fluorite ceria, (111) surface plane, top layer O, then Ce by r2SCAN → out-of-plane displacement of outer oxygen atoms (positive away from the slab centre) -0.05 Å
SrFeF5 (space group Immm) by r2SCAN+U → E_above_hull 45 meV per atom, ρ 3.45 g/cm^3
BaSrMgTaO6 (space group F-43m) by r2SCAN → ε_2 at 0.5 eV excluding the intraband (Drude) term 7.3, ε_2 at 0.75 eV excluding the intraband (Drude) term 3.4, ε_2 at 1 eV excluding the intraband (Drude) term 0.92, ε_2 at 1.25 eV excluding the intraband (Drude) term 0.59, ε_2 at 1.5 eV excluding the intraband (Drude) term 0.37, ε_2 at 2 eV excluding the intraband (Drude) term 0.13
Sb2TeSe2 (space group R3m) by the study of doping limits (r2SCAN+rVV10, against HSE06's band edges) → n-type doping limit below the conduction band minimum 0.21 eV, p-type doping limit above the VBM -0.26 eV